Calculated properties

* KAlHf2O6 [#123]: DFT (PBEsol) unit cell volume (Z = 1) 130.1 Å³, volume per atom 13.01 Å³